Computed values

Cs2AgVCl6 (space group C2/m) was studied in r2SCAN+U+rVV10, where its heat of formation equals -1.71 eV per atom.

Within r²SCAN, Al8ScLa3 (space group #160) is found to have a heat of formation of -0.50 eV per atom.

Within r²SCAN, Au4Pt (space group #87) is found to have a heat of formation of 0.02 eV per atom.

Within r²SCAN, Au2MgSiS2Se2 (space group #5) is found to have a heat of formation of -0.58 eV per atom.

trirutile-type magnesium ditantalate was studied in PBE+D3, where its heat of formation equals -2.90 eV per atom.

Within r²SCAN, Cr4GeAsN2 (space group P-6m2) is found to have a heat of formation of -0.39 eV per atom.

Within AM05, CuLaSi2 (space group #166) is found to have a heat of formation of -0.52 eV per atom.

In3Pt3Zr2Hf (space group #38) was studied in r2SCAN+rVV10 (remark: doubtful: it includes the strain energy of another functional's geometry), where its heat of formation equals -0.91 eV per atom.